Task: estimate the DFT-r2SCAN result for a (001)-oriented surface of AuBiAs (space group P213, No. 198) (d_slab = 13.1 Å).
Answer: surface energy σ 0.43 J m⁻²